{"formula": "rhombohedral Ni3Pt", "sg": "No. 166", "xc": "PBEsol+DMFT", "electronic heat capacity coefficient γ [mJ/(mol K²)]": 40.84}
{"formula": "monoclinic Ag3Co3Sb4", "sg": "No. 6", "xc": "PET-OMat, harmonic, on a structure that the potential relaxed and DFT didn't", "ratio of the lowest phonon gap's upper edge to its lower (1 if there is no gap) by a learned potential": 1, "zero-point energy by a learned potential [meV per atom]": 24.8, "vibrational entropy at 298 K by a learned potential [J/(mol K)]": 389}
{"formula": "CaNiSb", "sg": "Pnma", "xc": "r2SCAN", "energy above hull [meV/atom]": 15, "cohesive energy [eV/atom]": 3.83, "states at Fermi level [per eV per atom]": 0.54, "unenhanced Sommerfeld coefficient [mJ/(mol K²)]": 3.84, "density [g/cm³]": 5.93, "formation energy with spin-orbit coupling [eV/atom]": -0.731}
{"formula": "cubic AgIrMgZn", "sg": "No. 216", "xc": "r2SCAN", "energy above hull [meV/atom]": 78, "cohesive energy [eV/atom]": 3.50, "states at Fermi level [per eV per atom]": 0.32, "unenhanced Sommerfeld coefficient [mJ/(mol K²)]": 3.04, "density [g/cm³]": 10.74, "formation energy with spin-orbit coupling [eV/atom]": -0.195}
{"formula": "antarcticite (CaCl2·6H2O)", "xc": "r2SCAN+rVV10", "isochoric heat capacity (50 K) [J/(mol K)]": 52, "isochoric heat capacity (100 K) [J/(mol K)]": 134, "isochoric heat capacity (200 K) [J/(mol K)]": 237, "isochoric heat capacity (298 K) [J/(mol K)]": 292, "isochoric heat capacity (600 K) [J/(mol K)]": 365, "isochoric heat capacity (1000 K) [J/(mol K)]": 412, "measured": "heat capacity = 317 J/(mol K) for CaCl2(H2O)6"}
{"formula": "tetragonal Ag4La3Mg", "sg": "No. 123", "xc": "r2SCAN", "energy above hull [meV/atom]": 59, "cohesive energy [eV/atom]": 3.34, "states at Fermi level [per eV per atom]": 0.91, "unenhanced Sommerfeld coefficient [mJ/(mol K²)]": 17.20, "density [g/cm³]": 7.09}
{"formula": "Mg3CdS4", "sg": "P-43m", "xc": "r2SCAN", "isochoric heat capacity (50 K) [J/(mol K)]": 41.6, "isochoric heat capacity (100 K) [J/(mol K)]": 93.6, "isochoric heat capacity (200 K) [J/(mol K)]": 155.2, "isochoric heat capacity (298 K) [J/(mol K)]": 176.8, "isochoric heat capacity (600 K) [J/(mol K)]": 193.6, "isochoric heat capacity (1000 K) [J/(mol K)]": 197.6}
{"formula": "ZrPdZn", "sg": "Cmcm", "xc": "r2SCAN", "energy above hull [meV/atom]": 0.0, "cohesive energy [eV/atom]": 4.36, "states at Fermi level [per eV per atom]": 0.58, "unenhanced Sommerfeld coefficient [mJ/(mol K²)]": 4.11, "density [g/cm³]": 8.44}
{"formula": "monoclinic NbO4Y", "sg": "No. 13", "xc": "PET-OMAD-S (machine-learned potential)", "mean linear thermal expansion coefficient at 300 K [10⁻⁶/K]": 7.394, "mean Grüneisen parameter at 300 K": 1.272, "heat capacity at constant pressure at 300 K [J/(mol K)]": 115.80, "entropy at 298.15 K [J/(mol K)]": 111.00}
{"formula": "monoclinic AgCa2Cl8Mn", "sg": "No. 10", "xc": "r2SCAN+U+rVV10", "energy above hull [meV/atom]": 52, "states at Fermi level [per eV per atom]": 0.38, "unenhanced Sommerfeld coefficient [mJ/(mol K²)]": 10.9, "density [g/cm³]": 2.93}
{"formula": "triclinic GeSe3Tl2", "sg": "No. 2", "xc": "r2SCAN+rVV10", "vibrational entropy (50 K) [J/(mol K)]": 82.2, "vibrational entropy (100 K) [J/(mol K)]": 154.2, "vibrational entropy (200 K) [J/(mol K)]": 244.2, "vibrational entropy (298 K) [J/(mol K)]": 301.2, "vibrational entropy (600 K) [J/(mol K)]": 403.8, "vibrational entropy (1000 K) [J/(mol K)]": 480.0}
{"formula": "orthorhombic Al2InSc8", "sg": "No. 71", "xc": "r2SCAN", "energy above hull [meV/atom]": 80, "cohesive energy [eV/atom]": 4.07, "states at Fermi level [per eV per atom]": 0.71, "unenhanced Sommerfeld coefficient [mJ/(mol K²)]": 18.4, "density [g/cm³]": 3.51}
{"formula": "ZrTiPt2Si2", "sg": "Pmc21", "case": "(010) surface, 14.9 Å film", "xc": "PBEsol+DMFT", "electronic heat capacity coefficient γ [mJ/(mol K²)]": 9.186}
{"formula": "triclinic NbP8Ta3", "sg": "No. 1", "xc": "PBEsol+DMFT", "electronic heat capacity coefficient γ [mJ/(mol K²)]": 1.14}
{"formula": "tetragonal C3NTi4V4", "sg": "No. 107", "xc": "PBEsol+DMFT", "electronic heat capacity coefficient γ [mJ/(mol K²)]": 24.34}
{"formula": "D022-TiGa3", "sg": "I4/mmm", "xc": "r2SCAN", "electron phonon coupling lambda": 0.23, "three lowest branches share of lambda [%]": 30, "superconducting temperature [K]": 0.00, "superconducting temperature anisotropic [K]": 0.00, "Sommerfeld coefficient with phonon enhancement [mJ/(K² mol of formula units)]": 3.7, "states of both spins at Fermi level [per eV per atom]": 0.32, "measured": "Sommerfeld coefficient = 3.6 mJ/(mol K²) (tetragonal)"}